We ran r2SCAN on ordered Sn0.5Ge0.25Si0.25 (P3m1) and found that its cell volume is 223.9 Å³ and its number of atoms in the cell is 8.
When Pt3Ir5 (I-4m2) is calculated with MACE-MPA-0 (machine-learned potential), the cell volume is 235.5 Å³ and the number of formula units Z is 2.